Simulation summary

With r2SCAN+rVV10, we obtain for C₁₃H₁₄N₆O₂ in P1̄ an electrons per atom (filled shells, N 2p) of 3.2 and a band centre from the valence band top (filled shells, N 2p) of -4.73 eV.
Calculations on BaPbCr₂O₅ in P2₁/m with r2SCAN+U yield a magnetic moment of 0.00 μB/atom.
With r2SCAN+D3(BJ), we obtain for Zr2I5Cl in Amm2 a lattice constant a of 6.547 Å, a lattice constant b of 12.75 Å and a lattice constant c of 7.218 Å.
Calculations on Na₂Cu(OH)₄ in Pna2₁ with r2SCAN yield an isochoric specific heat at 298 K of 0.997 J/(g K).
Calculations on Nd₂MgSnO₆ in P2₁/c with r2SCAN yield a rms displacement at 298 K (Nd, a) of 0.069 Å, a rms displacement at 298 K (Nd, b) of 0.067 Å, a rms displacement at 298 K (Nd, c) of 0.069 Å, a rms displacement at 298 K (Mg, a) of 0.069 Å, a rms displacement at 298 K (Mg, b) of 0.070 Å and a rms displacement at 298 K (Mg, c) of 0.067 Å.
With r2SCAN, we obtain for petzite (Ag₃AuTe₂) a rms displacement along one axis at 0 K (Ag) of 0.055 Å, a rms displacement along one axis at 0 K (Au) of 0.046 Å and a rms displacement along one axis at 0 K (Te) of 0.045 Å.
With r2SCAN, we obtain for LuMnNiGe₂ in I4̄m2 (remark: doubtful) a volume of 16.4 Å³/atom.
With r2SCAN+rVV10, we obtain for InSiTe₃ in C2/m an elastic constant (C46) of -2.6 GPa.